{"compound": "In4Sc5Y", "space_group": "P4/mmm, #123", "method": "r2SCAN", "stiffness matrix element C11 [GPa]": 86.9, "stiffness matrix element C12 [GPa]": 48.0, "stiffness matrix element C13 [GPa]": 60.3, "stiffness matrix element C33 [GPa]": 72.6, "stiffness matrix element C44 [GPa]": 56.6, "stiffness matrix element C66 [GPa]": 43.4}
{"compound": "Y5Ca3Se8", "space_group": "R-3m, #166", "method": "r2SCAN", "stiffness matrix element C11 [GPa]": 126, "stiffness matrix element C12 [GPa]": 35.2, "stiffness matrix element C13 [GPa]": 51.5, "stiffness matrix element C33 [GPa]": 110, "stiffness matrix element C44 [GPa]": 60.6, "stiffness matrix element C14 [GPa]": -22.6}
{"compound": "Hf2YP3", "space_group": "Immm, #71", "method": "r2SCAN", "stiffness matrix element C44 [GPa]": 53.6, "stiffness matrix element C55 [GPa]": 137, "stiffness matrix element C66 [GPa]": 57.4}
{"compound": "anti-K2NiF4-type Bi2Ba4O", "method": "r2SCAN+rVV10", "stiffness matrix element C11 [GPa]": 73.8, "stiffness matrix element C12 [GPa]": 21.4, "stiffness matrix element C13 [GPa]": 21.1, "stiffness matrix element C33 [GPa]": 61.4, "stiffness matrix element C44 [GPa]": 18.5, "stiffness matrix element C66 [GPa]": 26.5}
{"compound": "VO12S3", "space_group": "P-1, #2", "method": "r2SCAN+rVV10", "stiffness matrix element C45 [GPa]": -4.2, "stiffness matrix element C46 [GPa]": -2.3, "stiffness matrix element C56 [GPa]": -0.2}
{"compound": "Sn6Nb6Sr", "space_group": "P6/mmm, #191", "method": "r2SCAN", "stiffness matrix element C11 [GPa]": 226, "stiffness matrix element C12 [GPa]": 81.6, "stiffness matrix element C13 [GPa]": 59.5, "stiffness matrix element C33 [GPa]": 189, "stiffness matrix element C44 [GPa]": 69.6}
{"compound": "TaPt2Cu2", "space_group": "C2/m", "method": "r2SCAN", "stiffness matrix element C46 [GPa]": 2.2}
{"compound": "C9H10AgNO3", "space_group": "P21, #4", "method": "r2SCAN+rVV10", "stiffness matrix element C46 [GPa]": 0.7}
{"compound": "C13H7Cl3O2", "space_group": "P-1, #2", "method": "r2SCAN+rVV10", "stiffness matrix element C11 [GPa]": 17.6, "stiffness matrix element C12 [GPa]": 4.7, "stiffness matrix element C13 [GPa]": 10.8, "stiffness matrix element C22 [GPa]": 12.2, "stiffness matrix element C23 [GPa]": 8.7, "stiffness matrix element C33 [GPa]": 20.4}
{"compound": "La4CN", "space_group": "P2/m, #10", "method": "r2SCAN+rVV10", "stiffness matrix element C11 [GPa]": 94.6, "stiffness matrix element C12 [GPa]": 34.3, "stiffness matrix element C13 [GPa]": 19.6, "stiffness matrix element C22 [GPa]": 98.5, "stiffness matrix element C23 [GPa]": 11.9, "stiffness matrix element C33 [GPa]": 64.9}
{"compound": "Zr2HfC3", "space_group": "C2/m, #12", "method": "r2SCAN", "stiffness matrix element C44 [GPa]": 184, "stiffness matrix element C55 [GPa]": 183, "stiffness matrix element C66 [GPa]": 177, "stiffness matrix element C15 [GPa]": -7.8, "stiffness matrix element C25 [GPa]": 8.2, "stiffness matrix element C35 [GPa]": 0.6}
{"compound": "C3H5NO2SZn", "space_group": "P212121, #19", "method": "r2SCAN+rVV10 and r2SCAN", "stiffness matrix element C44 [GPa]": 10.4, "stiffness matrix element C55 [GPa]": 23.0, "stiffness matrix element C66 [GPa]": 17.7}
{"compound": "hexagonal BaI2", "method": "r2SCAN+rVV10", "stiffness matrix element C11 [GPa]": 41.5, "stiffness matrix element C12 [GPa]": 22.0, "stiffness matrix element C13 [GPa]": 19.5, "stiffness matrix element C33 [GPa]": 33.7, "stiffness matrix element C44 [GPa]": 15.3}
{"compound": "InCrSc2C", "space_group": "P4/mmm, #123", "method": "r2SCAN", "stiffness matrix element C11 [GPa]": 243, "stiffness matrix element C12 [GPa]": 30.2, "stiffness matrix element C13 [GPa]": 52.9, "stiffness matrix element C33 [GPa]": 203, "stiffness matrix element C44 [GPa]": 85.8, "stiffness matrix element C66 [GPa]": 65.6}
{"compound": "Mg3CaBa2F12", "space_group": "R-3m, #166", "method": "r2SCAN", "stiffness matrix element C11 [GPa]": 110, "stiffness matrix element C12 [GPa]": 57.7, "stiffness matrix element C13 [GPa]": 45.2, "stiffness matrix element C33 [GPa]": 110, "stiffness matrix element C44 [GPa]": 24.0, "stiffness matrix element C14 [GPa]": 0.1}
{"compound": "AlRbAs2O7", "space_group": "P-1, #2", "method": "r2SCAN", "stiffness matrix element C24 [GPa]": 17.8, "stiffness matrix element C25 [GPa]": -4.9, "stiffness matrix element C26 [GPa]": -19.1, "stiffness matrix element C34 [GPa]": 16.2, "stiffness matrix element C35 [GPa]": -16.6, "stiffness matrix element C36 [GPa]": -9.4}
{"compound": "Rh7Ir3", "space_group": "C2/m", "method": "r2SCAN", "stiffness matrix element C44 [GPa]": 221, "stiffness matrix element C55 [GPa]": 152, "stiffness matrix element C66 [GPa]": 220, "stiffness matrix element C15 [GPa]": 27.1, "stiffness matrix element C25 [GPa]": 1.2, "stiffness matrix element C35 [GPa]": -29.6}
{"compound": "C8H4O4Zn", "space_group": "P21/c", "method": "r2SCAN+rVV10", "stiffness matrix element C44 [GPa]": 11.9, "stiffness matrix element C55 [GPa]": 15.6, "stiffness matrix element C66 [GPa]": 13.7, "stiffness matrix element C15 [GPa]": -11.0, "stiffness matrix element C25 [GPa]": 1.6, "stiffness matrix element C35 [GPa]": -10.1}
{"compound": "MnSeO4·5H2O", "space_group": "P-1, #2", "method": "r2SCAN+U+rVV10", "stiffness matrix element C11 [GPa]": 63.3, "stiffness matrix element C12 [GPa]": 33.8, "stiffness matrix element C13 [GPa]": 24.5, "stiffness matrix element C22 [GPa]": 60.9, "stiffness matrix element C23 [GPa]": 22.1, "stiffness matrix element C33 [GPa]": 46.8}
{"compound": "Na2O2·8H2O", "space_group": "C2/c, #15", "method": "r2SCAN+rVV10", "stiffness matrix element C11 [GPa]": 56.0, "stiffness matrix element C12 [GPa]": 26.7, "stiffness matrix element C13 [GPa]": 22.3, "stiffness matrix element C22 [GPa]": 59.5, "stiffness matrix element C23 [GPa]": 20.6, "stiffness matrix element C33 [GPa]": 37.8}
{"compound": "Pd4Ni2As3", "space_group": "Amm2, #38", "method": "r2SCAN", "stiffness matrix element C44 [GPa]": 36.8, "stiffness matrix element C55 [GPa]": 7.2, "stiffness matrix element C66 [GPa]": 31.0}
{"compound": "BaInSn4", "space_group": "Immm", "method": "r2SCAN", "stiffness matrix element C11 [GPa]": 76.7, "stiffness matrix element C12 [GPa]": 21.7, "stiffness matrix element C13 [GPa]": 29.0, "stiffness matrix element C22 [GPa]": 75.6, "stiffness matrix element C23 [GPa]": 18.2, "stiffness matrix element C33 [GPa]": 47.7}
{"compound": "Cd4OS3", "space_group": "Pmn21", "method": "r2SCAN", "stiffness matrix element C44 [GPa]": 15.0, "stiffness matrix element C55 [GPa]": 15.3, "stiffness matrix element C66 [GPa]": 15.1}
{"compound": "SnNi2As", "space_group": "Pmmn, #59", "method": "r2SCAN", "stiffness matrix element C11 [GPa]": 196, "stiffness matrix element C12 [GPa]": 116, "stiffness matrix element C13 [GPa]": 110, "stiffness matrix element C22 [GPa]": 181, "stiffness matrix element C23 [GPa]": 111, "stiffness matrix element C33 [GPa]": 190}